Computed values

At the SCAN+rVV10 level, a neutral Zn vacancy (next to 4 S) in Cd2ZnS2Se (R3) (48-atom cell, from the pure elements) (remark: doubtful: it includes the strain energy of another functional's geometry) shows a formation energy of 4.18 eV. At the hybrid DFT (HSE06) level, a neutral Ti vacancy (site 3 of 3) in Ti3GaC (Cmmm, orthorhombic) (30-atom supercell, elemental reference states) (remark: doubtful: it includes the strain energy of another functional's geometry) shows a formation energy of 3.18 eV. According to mBEEF, a neutral Mo vacancy (next to 6 Se) in TaMo3Se7Te (Cm) (24-atom cell, from the pure elements) (remark: doubtful: it includes the strain energy of another functional's geometry) has a formation energy of 3.99 eV. According to PET-MAD-S 1.6 (machine-learned potential), a neutral Cu vacancy (8-fold site) in Zr2PdNiCu2Ga2 (P-4m2) (32-atom cell, from the pure elements) has a formation energy of -0.20 eV. According to MS1, neutral Nb on the Li site (site 1 of 3) in Li5NbO5 (C2/c, monoclinic) (44-atom supercell, elemental reference states) (remark: doubtful: it includes the strain energy of another functional's geometry) has a formation energy of 3.84 eV. According to DFT (LDA), a neutral N vacancy (site 3 of 5) in Zr5V2C2N5 (P1, triclinic) (28-atom supercell, elemental reference states) (remark: doubtful: it includes the strain energy of another functional's geometry) has a formation energy of 3.95 eV. At the hybrid DFT (HSE06) level, neutral H in an interstitial position in Ti2Te (I4/mmm, tetragonal) (Ti-rich limit, 27-atom supercell) (remark: doubtful: it includes the strain energy of another functional's geometry) shows a formation energy of -0.23 eV. According to hybrid DFT (HSE06), a neutral Ga vacancy (5-fold site) in Ba2InGa3Ge4 (P-4m2, tetragonal) (30-atom supercell, elemental reference states) (remark: doubtful: it includes the strain energy of another functional's geometry) has a formation energy of 0.99 eV. According to r²SCAN+D3(BJ), a neutral Nb vacancy in NbWGe2Si2 (P4mm, tetragonal) (24-atom supercell, elemental reference states) has a formation energy of 4.49 eV. According to DFT (r2SCAN), a neutral Cu interstitial in CsCaMnCl6 (C2) (27-atom cell, from the pure elements) has a formation energy of -0.85 eV. At the DFT (r2SCAN) level, a neutral Ba vacancy in Ba3Sr4O7 (Immm, orthorhombic) (Wyckoff position 4i (0, 0, 0.15), Ba-rich limit) shows a formation energy of 6.98 eV. At the DFT (r2SCAN) level, a neutral native In interstitial in In3AlPAs3 (Pm, monoclinic) (32-atom supercell, elemental reference states) shows a formation energy of 3.60 eV. According to hybrid DFT (HSE06), a neutral Cs interstitial in Cs2IrPdO6 (P-3m1) (30-atom cell, from the pure elements) (remark: not the ground state; doubtful: it includes the strain energy of another functional's geometry) has a formation energy of 0.16 eV. At the DFT (r2SCAN) level, a neutral Y vacancy in Y3SbO7 (Cmcm, orthorhombic) (Wyckoff site 8g, x = 0.23, y = 0.27, z = 0.25, yttrium-rich environment) shows a formation energy of 13.24 eV. At the DFT (PBEsol) level, a neutral F vacancy in Rb2OsF6 (P-3m1, trigonal) (27-atom supercell, elemental reference states) shows a formation energy of 4.61 eV. At the PET-MAD-S 1.6 (machine-learned potential) level, a neutral F vacancy in K2AgCuF6 (I4/mmm, tetragonal) (30-atom supercell, elemental reference states) shows a formation energy of 2.73 eV. At the r²SCAN+rVV10 level, a neutral N vacancy in C2H5KN3O4PS (P-1, triclinic) (Wyckoff position 2i (0.22, 0.64, 0.45), N-rich limit) shows a formation energy of 2.57 eV. At the DFT (PBEsol) level, neutral Hf on the Ir site in HfZrMoIr (F-43m, cubic) (32-atom supercell, elemental reference states) shows a formation energy of 1.98 eV. At the DFT (r2SCAN) level, neutral Sn on the Au site in CuAuSn (F-43m, cubic) (24-atom supercell, elemental reference states) (remark: doubtful) shows a formation energy of 0.18 eV. At the BLYP level, a neutral V vacancy (site 3 of 6) in V16SiC4 (C2/m) (42-atom cell, from the pure elements) (remark: doubtful: it includes the strain energy of another functional's geometry) shows a formation energy of 1.00 eV. According to DFT (r2SCAN), a neutral N vacancy in SrMg2N2 (P-3m1, trigonal) (nitrogen chemical potential at its upper limit) has a formation energy of 4.21 eV. At the DFT (r2SCAN) level, neutral Sn on the Nb site in NbNi2Sn (Fm-3m, cubic) (32-atom supercell, elemental reference states) shows a formation energy of 1.28 eV. According to vdW-DF-cx, a neutral Pt-on-S antisite in SnPt2S2Se4 (C2/m) (27-atom cell, from the pure elements) (remark: doubtful: it includes the strain energy of another functional's geometry) has a formation energy of 2.10 eV. At the DFT (PBEsol) level, a neutral Ta vacancy in YTaGe (I4/mmm, tetragonal) (30-atom supercell, elemental reference states) shows a formation energy of 2.17 eV.